Q: What does the study of adsorption in HSE06 (starting from r²SCAN+rVV10's structures) give for the (110) surface of Sn2OF2 (C2/m)?
A: The CO adsorption energy (HSE06) is -0.01 eV.

Q: What does the study of adsorption in HSE06 (starting from r²SCAN's structures) give for the ZnSnAsP(102) surface (I2_12_12_1) (slab: large)?
A: The CO adsorption energy (HSE06) is -0.25 eV.